Simulation summary

DFT-r2SCAN run on NiPd5Se8 in F-43m finished: dip position in the reflection spectrum = 510 nm, reflectance at the dip = 45 %